Computed values

Calculations on O on N's site in C12H16CaK2N12O16 (C2/m) (site 4g at 0 0.15 0) with r2SCAN+rVV10 with HSE06 band edges yield an E(+/−) - E_VBM of 4.09 eV, an E_CBM - E(+/−) of 2.11 eV and an E(−/2−) - E_VBM of 5.97 eV.
With r2SCAN with HSE06 band edges, we obtain for Fe on Sc's site in KScO2 (R-3m) an E(2+/+) - E_VBM of 1.25 eV, an E_CBM - E(2+/+) of 4.12 eV, an E(+/0) - E_VBM of 1.43 eV, an E_CBM - E(+/0) of 3.93 eV, an E(0/−) - E_VBM of 3.52 eV and an E_CBM - E(0/−) of 1.84 eV.
Calculations on a sulfur antisite on the fluorine site in BaAgSF (P4/nmm) with r2SCAN with HSE06 band edges (remark: further charges may be stable) yield an E(0/−) - E_VBM of 0.75 eV and an E_CBM - E(0/−) of 1.77 eV.
Calculations on platinum incorporated on the aluminum site in O₆₃.₆₄Zr₁₈.₁₈Al₁₈.₁₈ glass (mean value for the sites sampled) with HSE06 (remark: this method failed its lab check; a learned potential made the glass) yield an E(2−/3−) - E_VBM of 3.68 eV, an E_CBM - E(2−/3−) of 1.59 eV, an E(+/−) - E_VBM of 2.24 eV, an E_CBM - E(+/−) of 3.03 eV, an E(−/3−) - E_VBM of 3.92 eV and an E_CBM - E(−/3−) of 1.36 eV.
With r2SCAN with HSE06 band edges, we obtain for lead incorporated on the thallium sublattice in TlAlSiO₄ (Pnma) (remark: further charges may be stable) an E(+/0) - E_VBM of 3.66 eV and an E_CBM - E(+/0) of 1.17 eV.
Calculations on an oxygen vacancy in K₂Cd(SeO₃)₂ (R-3m) with r2SCAN with HSE06 band edges yield an E(+/0) - E_VBM of 2.24 eV and an E_CBM - E(+/0) of 3.23 eV.
Calculations on interstitial F in ZrSnF6 (P2/c) with HSE06 yield an E(+/−) - E_VBM of 1.82 eV and an E_CBM - E(+/−) of 3.21 eV.
Calculations on iron incorporated on the silicon site in O₆₆.₆₇Zr₁₆.₆₇Si₁₆.₆₇ glass (mean value for the sites sampled) with HSE06 (remark: this method failed its lab check; a learned potential made the glass; the carrier often lies away from the defect) yield an E(+/0) - E_VBM of 1.03 eV, an E_CBM - E(+/0) of 4.54 eV, an E(+/−) - E_VBM of 1.24 eV and an E_CBM - E(+/−) of 4.33 eV.
Calculations on fluorine incorporated on the selenium sublattice in ordered GeSe₀.₂₅S₀.₇₅ (P-1) with DD-RSH-CAM (remark: further charges may be stable) yield an E(+/−) - E_VBM of 1.13 eV and an E_CBM - E(+/−) of 0.49 eV.
Calculations on aluminum incorporated on the silicon sublattice in AgCuCdSiTe₄ (I-4) with r2SCAN+rVV10 with HSE06 band edges yield an E(0/−) - E_VBM of 0.04 eV and an E_CBM - E(0/−) of 1.13 eV.
Calculations on a native oxygen interstitial in CsNaTiO₃ (Cmcm) with HSE06 yield an E(+/0) - E_VBM of 1.03 eV, an E_CBM - E(+/0) of 4.13 eV, an E(0/−) - E_VBM of 3.13 eV, an E_CBM - E(0/−) of 2.03 eV, an E(−/2−) - E_VBM of 3.32 eV and an E_CBM - E(−/2−) of 1.84 eV.
With HSE06, we obtain for fluorine incorporated on the oxygen sublattice in C₆H₄CsNO₃ (P2₁/c) (4e (0.14, 0.49, 0.16)) an E(+/0) - E_VBM of 2.03 eV and an E_CBM - E(+/0) of 1.74 eV.
With r2SCAN with HSE06 band edges, we obtain for S on O's site in Li2Pt(IO3)6 (P3) (site 3d at 0.53 0.39 0.32) (remark: further charges may be stable) an E(2+/0) - E_VBM of 1.66 eV and an E_CBM - E(2+/0) of 1.88 eV.
Calculations on hafnium incorporated on the yttrium sublattice next to a hydrogen interstitial in bixbyite Y₂O₃ with HSE06 yield an E(2+/0) - E_VBM of 3.17 eV, an E_CBM - E(2+/0) of 2.49 eV, an E(0/−) - E_VBM of 5.33 eV and an E_CBM - E(0/−) of 0.33 eV.
With r2SCAN with HSE06 band edges, we obtain for H vacancy in CsH5P2O6 (C2/c) (site 8f at 0.19 0.43 0.4) (remark: By its imaginary polar vibration the perfect crystal would distort at 0 K, and these numbers are for the undistorted form) an E(+/−) - E_VBM of 1.91 eV and an E_CBM - E(+/−) of 6.30 eV.
Calculations on calcium incorporated on the hafnium sublattice next to lutetium incorporated on the hafnium sublattice in monoclinic HfO₂ (P2₁/c) with HSE06 (remark: the host may rearrange around Ca_Hf–Lu_Hf(+2); the host may rearrange around Ca_Hf–Lu_Hf(+1)) yield an E(2+/+) - E_VBM of 0.25 eV and an E_CBM - E(2+/+) of 5.44 eV.